Computed values

crystal, symmetry, theory, remark, static ε_r
LiNbRuPb, F-43m, GAM, doubtful, 47.5